Compound; Space group; System; Method; Remark; Result
tetragonal AgGaSe2 (101) covered by tetragonal ZnGa2Te4 (001); -; -; r2SCAN+rVV10; -; "work of separation 0.728 J/m²; shortest distance across 2.49 Å; interface dipole 0.0848 eV"
trigonal BaPtAsO6; P312; -; HSE06; -; "sizes of the largest moments within atomic spheres (Pt) 0.33 μB; sizes of the largest moments within atomic spheres (O) 0.20 μB"
hexagonal Zr6Sb2P; P-62m; -; r²SCAN; -; "interband ε2 (3 eV) 11; interband ε2 (5 eV) 6.7"
orthorhombic Ba8Au2In3; Cmmm; -; r²SCAN; -; "mean Bader basin volume (Ba) 35.6 Å³; mean Bader basin volume (Au) 49.5 Å³; mean Bader basin volume (In) 52.4 Å³"
CaIrSn2; Cmcm; (001) surface, ending in Sn over CaIr; r²SCAN; -; tensile surface stress averaged over directions 0.5 N/m
Ca2CrZrO6; P21/c; -; r2SCAN+SOC; -; spin magnetisation 0.20 T
monoclinic Ba2Ag2Zn; C2/m; -; r²SCAN; -; resistivity times mean free path along worst axis 42.6 ×10⁻¹⁶ Ω m²
triclinic ZnSb2H4F16; P-1; -; r2SCAN+rVV10 shifted to the HSE06 gap; -; "onset of direct absorption at 1 per μm 7.66 eV; theoretical onset above band gap 0.49 eV; onset of direct absorption at 10 per μm 8.07 eV; direct absorption at 589 nm 0.00 per μm; efficiency of an ideal solar cell 0.5 μm thick by direct absorption 0.0 %"
rhombohedral Sc3Ni2Al7; R-3m; -; r²SCAN; -; volume 16.4 Å³/atom
Gd2CuO4; I4/mmm; -; revPBE; in its own antiferromagnetic order; magnetic moment 0.00 μB/atom
tetragonal RhNi2Mg3; P4/mmm; -; rVV10; -; volume 14.6 Å³/atom
tetragonal Al2BiAs; I-42d; -; DD-r2SCANH with spin-orbit coupling; -; theoretical band gap 1.26 eV
AgZnInSe3; Cm; -; GGA-PBEsol; -; "lowest optical phonon at the zone centre (negative if imaginary) 32.57 cm⁻¹; mean lattice thermal conductivity at 300 K 2.510 W/(m K); mean lattice thermal conductivity at 300 K with a single isotope of each element 2.524 W/(m K)"
monoclinic CrRh3Ir2; P21/m; -; r²SCAN; -; "mean Bader charge (Cr) 1.07 e; mean Bader charge (Rh) -0.11 e; mean Bader charge (Ir) -0.37 e"
monoclinic copper(II) tetrafluoroborate (Cu(BF4)2); C2/m; -; r2SCAN+rVV10; -; "mean phonon frequency (Cu) 193 cm-1; mean phonon frequency (B) 882 cm-1; mean phonon frequency (F) 366 cm-1"
cubic GaSb (100)/orthorhombic P (010); -; -; r2SCAN+rVV10 with HSE06 band edges; -; "valence offset (film less substrate) 0.27 eV; conduction offset (film less substrate) 0.50 eV"